DFT results

When monoclinic RuGe2 [#12] (+1% uniaxial strain along [100]) is calculated with LDA, the volume is 15.3 Å³/atom.